Computed values

| crystal | symmetry | system | theory | CBM exchange splitting ΔE<sub>ex</sub> (G₀W₀/r²SCAN) [eV] | valence band edge spin splitting (G0W0 on r2SCAN) [eV] |
|---|---|---|---|---|---|
| orthorhombic VCrMgO<sub>4</sub> | Imma | start: r²SCAN | G0W0 from r2SCAN | 1.00 | 1.03 |
| NaRuO3 | Pnma | start: r²SCAN | G0W0 from r2SCAN | 0.00 | 0.00 |